First-principles data

Formula & Space group & Functional & Result \\
\hline
HfNb$_{5}$InSb & Pmm2, orthorhombic & PBEsol & shear modulus 41 GPa; Young's modulus 113 GPa \\
Sc$_{7}$C$_{5}$ & C2/m, monoclinic & r2SCAN & shear modulus 47.3 GPa; Young's modulus 126 GPa; Poisson ratio 0.34; density 3.65 g/cm³; hydrostatic bulk modulus 129 GPa; universal anisotropy index 10 \\
ZnIn$_{2}$Ga$_{8}$ & P4/mmm, tetragonal & r2SCAN & shear modulus 9.1 GPa; Young's modulus 25.8 GPa; Poisson ratio 0.41; density 6.46 g/cm³; hydrostatic bulk modulus 46.8 GPa; universal anisotropy index 0.77 \\
CaYCuSi3 & Fmmm & r2SCAN & shear modulus 67.3 GPa; Young's modulus 161 GPa; Poisson ratio 0.20; density 3.96 g/cm³; hydrostatic bulk modulus 85.3 GPa; universal anisotropy index 0.27 \\
Sr$_{3}$Fe$_{2}$RhO$_{9}$ & P4/mmm, tetragonal & r2SCAN+U & shear modulus 95.1 GPa; Young's modulus 239 GPa; Poisson ratio 0.26; density 5.86 g/cm³; hydrostatic bulk modulus 163 GPa; universal anisotropy index 0.02 \\
Sr$_{3}$Zn$_{2}$Ge$_{2}$ & C2/m, monoclinic & r2SCAN & shear modulus 23.2 GPa; Young's modulus 58.2 GPa; Poisson ratio 0.25; density 4.69 g/cm³; hydrostatic bulk modulus 38.0 GPa; universal anisotropy index 0.55 \\
K2CaP2O7 & P21/c & r2SCAN & shear modulus 27.0 GPa; Young's modulus 68.2 GPa; Poisson ratio 0.26; density 2.77 g/cm³; hydrostatic bulk modulus 45.8 GPa; universal anisotropy index 0.85 \\
Rh$_{2}$IrPt & P4/mmm, tetragonal & r2SCAN & shear modulus 159 GPa; Young's modulus 405 GPa; Poisson ratio 0.28; density 17.3 g/cm³; hydrostatic bulk modulus 300 GPa; universal anisotropy index 0.17 \\
Ta$_{2}$Co$_{2}$RuIrZn$_{2}$ & P$\bar{4}$m2, tetragonal & r2SCAN & shear modulus 79.3 GPa; Young's modulus 213 GPa; Poisson ratio 0.34; density 13.5 g/cm³; hydrostatic bulk modulus 222 GPa; universal anisotropy index 1.6 \\
Mn$_{16}$Ge$_{3}$SbTe$_{8}$ & C2/m, monoclinic & r2SCAN & shear modulus 14 GPa; Young's modulus 33 GPa \\
ordered Ge$_{0.5}$Si$_{0.5}$O$_{2}$ & C222$_{1}$, orthorhombic & r2SCAN & shear modulus 33 GPa; Young's modulus 63 GPa \\
Ba6YMn(BO3)6 & P-1 & r2SCAN+U & shear modulus 40 GPa; Young's modulus 104 GPa \\